Calculated properties

formula, symmetry, system, theory, remark, result
InSiSe3, P-31m, Se vacancy, r²SCAN+rVV10 with HSE06 band edges, -, emission width at 300 K (electron capture at charge +1) 0.41 eV
Cu3CrTe3S, R3m, -, r2SCAN, -, calculated band gap 0.00 eV
barium lead plutonium sulfide (Ba₂PbPuS₅), No. 36, -, r²SCAN+rVV10, -, states at Fermi level with spin-orbit coupling 0.27 per eV per atom
C₆H₄Br₂O₂Se, No. 7, at 2 GPa, r²SCAN+D3(BJ), without LO-TO splitting, highest zone-center phonon 3168 cm⁻¹